- Y3ScO6 in Ia-3: DFT (r2SCAN) E above hull 29 meV/atom, cohesive energy Ec 7.19 eV/atom, density 4.79 g/cm3
- BaCoF4 in I4/mcm: r2SCAN+U E above hull 111 meV/atom, density 4.52 g/cm3 [measured: BaCoF4 (Cmc21): density 4.98 g/cm³ (single crystal)]
- Rb3Ag2NpBr9 in P-3m1: r2SCAN+rVV10 E above hull 47 meV/atom, cohesive energy Ec 3.27 eV/atom, density 4.61 g/cm3, DFT+SOC formation energy -1.454 eV/atom
- MnHPO3 in P21/c: r2SCAN+U E above hull 0.0 meV/atom, density 3.15 g/cm3
- SrLaFeSnO6 in Pc: r2SCAN+U E above hull 24 meV/atom, density 6.45 g/cm3, DFT+SOC formation energy -2.683 eV/atom
- Rb2WBr4Cl2 in C2/m: r2SCAN+U+rVV10 E above hull 24 meV/atom, density 4.51 g/cm3
- CaCuF4 in Pnc2: r2SCAN+U E above hull 73 meV/atom, density 3.98 g/cm3
- SrAg2O4 in I41/a: DFT (r2SCAN) E above hull 0.0 meV/atom, cohesive energy Ec 3.81 eV/atom, density 6.34 g/cm3
- CaMg2BiAs in P3m1: r2SCAN+rVV10 E above hull 38 meV/atom, cohesive energy Ec 3.17 eV/atom, density 4.71 g/cm3, DFT+SOC formation energy -0.866 eV/atom
- Ag2Cr3TaS8 in P1: DFT (r2SCAN) E above hull 8 meV/atom, cohesive energy Ec 4.29 eV/atom, density 4.58 g/cm3, DFT+SOC formation energy -0.880 eV/atom
- RbMnTiS3 in P-1: DFT (r2SCAN) E above hull 56 meV/atom, cohesive energy Ec 4.35 eV/atom, density 3.47 g/cm3
- Ba4Pu3MoO12 in P-1: r2SCAN+U E above hull 37 meV/atom, density 8.05 g/cm3